## Zr-P-Cu metallic glass (18 at.% P and 14 at.% Cu, balance Zr)
r²SCAN results
remark: a learned potential made the glass
mass per unit volume: 6.479 g/cm3
⟨CN⟩: 11.823
bond length averaged over all bonds: 3.029 angstrom
formation energy per atom (E_form): -0.524 eV per atom